We ran HSE06 hybrid DFT on In3GaPSb3 in R3m and found that its formation energy is -0.21 eV atom⁻¹.